1. Ca2B6O11 in P21/c, interstitial H, in the growth that favours it most: r2SCAN with HSE06 band edges formation energy with Fermi level in mid gap 1.89 eV
2. Sr3Ga2O6 in I4/mmm, Sr vacancy, site 4e at 0 0 0.18, in the growth that favours it most: r2SCAN with HSE06 band edges (remark: further charges may be stable) formation energy with Fermi level in mid gap 2.41 eV
3. ZnGeO3 ilmenite, Al incorporated on the Zn sublattice (Al_Zn), in the growth that favours it most: r2SCAN with HSE06 band edges formation energy with Fermi level in mid gap -0.43 eV
4. xenotime YPO4 in I41/amd, Cl on O's site, in the growth that favours it most: r2SCAN with HSE06 band edges formation energy with Fermi level in mid gap 2.96 eV
5. Ag2HgSiS4 in Pmn21, Al incorporated on the Si sublattice (Al_Si), in the growth that favours it most: r2SCAN with HSE06 band edges (remark: further charges may be stable) formation energy with Fermi level in mid gap 0.30 eV
6. CuP2Se in Pbca, interstitial H, in the growth that favours it most: r2SCAN+rVV10 with HSE06 band edges formation energy with Fermi level in mid gap 1.58 eV
7. Mg2CdZnS4 in I-42m, Li incorporated on the Cd sublattice (Li_Cd), in the growth that favours it most: r2SCAN with HSE06 band edges (remark: further charges may be stable) formation energy with Fermi level in mid gap 0.29 eV
8. Cu2InBSe4 in I-4, Be on B's site, in the growth that favours it most: r2SCAN with HSE06 band edges formation energy with Fermi level in mid gap -0.31 eV